PET-MAD-S 1.6 (machine-learned potential) gives a neutral W-on-Ru antisite (site 1 of 4) in Ta2WRu9 in P4/mmm (48-atom cell, from the pure elements) a defect formation energy of 0.41 eV.

r²SCAN gives a neutral V$_{Ta}$ center in ZrTaN in P4/nmm (Ta-rich regime) a defect formation energy of 2.72 eV.

DFT-LDA predicts that a neutral Ti-on-Ta antisite in Sr2TiTaO6 in Fm-3m (40-atom cell, from the pure elements) (remark: doubtful: it includes the strain energy of another functional's geometry) has a defect formation energy of -1.02 eV.

GGA-PBEsol predicts that a neutral H interstitial in Ba2Pt6SnGe in C2/m (30-atom cell, from the pure elements) has a defect formation energy of -0.07 eV.

r2SCAN+SOC predicts that a neutral Zn vacancy (site 2 of 3) in PbCdZn6Se8 in P-42m (32-atom cell, from the pure elements) (remark: doubtful: it includes the strain energy of another functional's geometry) has a defect formation energy of 1.78 eV.

r²SCAN predicts that a neutral O interstitial in YbAgO2 in R-3m (28-atom cell, from the pure elements) (remark: doubtful) has a defect formation energy of 0.65 eV.

SCAN predicts that a neutral Hf$_{Al}$ center (site 2 of 3) in HfRh$_{6}$Al$_{5}$ in C2/m (36-atom host supercell, chemical potentials taken from the elemental phases) (remark: doubtful: it includes the strain energy of another functional's geometry) has a defect formation energy of 0.77 eV.

PET-OMAD-S (machine-learned potential) predicts that a neutral Te-on-Zn antisite (site 2 of 3) in Cd4Zn3S5Te2 in R3m (42-atom cell, from the pure elements) has a defect formation energy of 2.60 eV.

HSE predicts that a neutral H$_{i}$ center in V$_{5}$B$_{2}$P in I4/mcm (32-atom host supercell, chemical potentials taken from the elemental phases) (remark: doubtful: it includes the strain energy of another functional's geometry) has a defect formation energy of -0.47 eV.

r2SCAN+SOC predicts that a neutral H$_{i}$ center in Ta$_{4}$Al$_{5}$ in I4/mmm (27-atom host supercell, Ta-rich regime) (remark: doubtful: it includes the strain energy of another functional's geometry) has a defect formation energy of 0.25 eV.

MACE-MPA-0 (machine-learned potential) gives a neutral V$_{Rb}$ center (6-fold site) in Rb$_{4}$CaBr$_{6}$ in R-3c (44-atom host supercell, chemical potentials taken from the elemental phases) a defect formation energy of 2.65 eV.

r²SCAN gives a neutral V$_{Ta}$ center in TiTaC$_{2}$ in R-3m (Ta-rich regime) a defect formation energy of 5.65 eV.